r²SCAN run on γ′-vanadia finished: mean longitudinal polar phonon = 86 meV
r²SCAN+rVV10 run on non-crystalline Te0.36Se0.34Ge0.3 (remark: a learned potential made the glass; this method failed its lab check; its conductivities tend to be low) finished: Allen-Feldman thermal conductivity (100 K) = 0.121 W/(m K), Allen-Feldman thermal conductivity (150 K) = 0.126 W/(m K), Allen-Feldman thermal conductivity (200 K) = 0.129 W/(m K), Allen-Feldman thermal conductivity (250 K) = 0.130 W/(m K), Allen-Feldman thermal conductivity (400 K) = 0.131 W/(m K), Allen-Feldman thermal conductivity (500 K) = 0.132 W/(m K)